We ran r²SCAN on NbAu2 [P6/mmm] and found that its absorptive part of the interband relative permittivity at 0.5 eV is 8.7, its absorptive part of the interband relative permittivity at 0.75 eV is 13, its absorptive part of the interband relative permittivity at 1 eV is 24, its absorptive part of the interband relative permittivity at 1.25 eV is 33, its absorptive part of the interband relative permittivity at 1.5 eV is 43 and its absorptive part of the interband relative permittivity at 2 eV is 38.

We ran r2SCAN+rVV10 on La4B4Br5 [C2/m] and found that its absorptive part of the interband relative permittivity at 3 eV is 3.2 and its absorptive part of the interband relative permittivity at 5 eV is 3.2.

We ran r²SCAN on YRh3Si2 [Imma] and found that its absorptive part of the interband relative permittivity at 3 eV is 10 and its absorptive part of the interband relative permittivity at 5 eV is 7.9.

When Pt12AgGa3 [P4/mmm] is calculated with r²SCAN, the absorptive part of the interband relative permittivity at 0.5 eV is 71, the absorptive part of the interband relative permittivity at 0.75 eV is 65, the absorptive part of the interband relative permittivity at 1 eV is 45, the absorptive part of the interband relative permittivity at 1.25 eV is 33, the absorptive part of the interband relative permittivity at 1.5 eV is 29 and the absorptive part of the interband relative permittivity at 2 eV is 33.

When Mn2Pd6B [Fm-3m] is calculated with r²SCAN, the absorptive part of the interband relative permittivity at 0.5 eV is 31, the absorptive part of the interband relative permittivity at 0.75 eV is 20, the absorptive part of the interband relative permittivity at 1 eV is 23, the absorptive part of the interband relative permittivity at 1.25 eV is 23, the absorptive part of the interband relative permittivity at 1.5 eV is 31 and the absorptive part of the interband relative permittivity at 2 eV is 27.

When ScTa5C5 [C2/m] is calculated with r²SCAN, the absorptive part of the interband relative permittivity at 0.5 eV is 49, the absorptive part of the interband relative permittivity at 0.75 eV is 35, the absorptive part of the interband relative permittivity at 1 eV is 27, the absorptive part of the interband relative permittivity at 1.25 eV is 22, the absorptive part of the interband relative permittivity at 1.5 eV is 21 and the absorptive part of the interband relative permittivity at 2 eV is 16.

When Sr2LaAg2 [P4/mbm] is calculated with r²SCAN, the absorptive part of the interband relative permittivity at 0.5 eV is 59, the absorptive part of the interband relative permittivity at 0.75 eV is 46, the absorptive part of the interband relative permittivity at 1 eV is 33, the absorptive part of the interband relative permittivity at 1.25 eV is 20, the absorptive part of the interband relative permittivity at 1.5 eV is 16 and the absorptive part of the interband relative permittivity at 2 eV is 13.

When Y5SnBi4 [I4/m] is calculated with r2SCAN+rVV10, the absorptive part of the interband relative permittivity at 0.5 eV is 25, the absorptive part of the interband relative permittivity at 0.75 eV is 22, the absorptive part of the interband relative permittivity at 1 eV is 17, the absorptive part of the interband relative permittivity at 1.25 eV is 14, the absorptive part of the interband relative permittivity at 1.5 eV is 11 and the absorptive part of the interband relative permittivity at 2 eV is 9.1.